Within r²SCAN+U, the neutral point defect Va_Si in Ca7 Mn8 O48 Si17 (P1) is found to have a ΔM_tot per vacancy of 0.00 μB.
Within DFT-r2SCAN, a neutral O vacancy in Ag6Si2O7 (C2/m) is found to have a ΔM_tot per vacancy of 0.00 μB.